Zn4CuAg3 (space group R-3m) by LDA -> volume of the unit cell (hexagonal axes) 342.8 Å³, number of formula units Z 3
As1 Pd2 Si1 Sr1 (space group I4mm, #107) by r²SCAN -> volume of the conventional unit cell 190.1 Å³, number of formula units Z 2
fluorite TiO2 (space group Fm-3m) by LDA -> unit cell volume 106.5 Å³, number of formula units Z 4
Al4 As1 N2 P1 (space group I-42m, #121) by GGA-PBEsol -> volume of the unit cell 242.5 Å³, number of formula units Z 2, volume per atom 15.15 Å³
Hg5 Se2 Te3 (space group Cm, #8) by PET-OMAD-S (machine-learned potential) -> unit cell volume 644.0 Å³, number of formula units Z 2
Bi1 La3 O6 (space group P-3m1, #164) by HSE -> conventional cell volume (Z = 2) 320.6 Å³
Cu1 Hf2 In1 (space group P4/mmm, #123) by r2SCAN-L -> unit cell volume 76.07 Å³, number of formula units Z 1, volume per atom 19.02 Å³
Nb2V4O9 (space group P3c1) by r2SCAN+U -> conventional cell volume 330.0 Å³, number of formula units Z 2
Mg2Ag5Al (space group P4/mmm) by r²SCAN -> cell volume (8 atoms) 137.4 Å³
Pb3 Sr1 Te4 (space group Cmmm, #65) by GGA-PBEsol -> unit cell volume (16 atoms) 548.1 Å³
Cs1 Fe2 Na1 O4 (space group Pma2, #28) by GGA-PBE -> conventional cell volume (16 atoms) 277.0 Å³
rhombohedral GeTe by PET-MAD-S 1.6 (machine-learned potential) -> conventional cell volume (hexagonal axes, 6 atoms) 167.0 Å³